{"compound": "kesterite Cu2CdSnSe4", "space_group": "I-4, no. 82", "method": "GAM", "cell volume V [Å³]": 434.8, "number of atoms in the cell": 16}
{"compound": "Be2PbS3", "space_group": "P-3m1", "method": "r2SCAN", "volume of the conventional unit cell [Å³]": 98.66, "number of formula units Z": 1}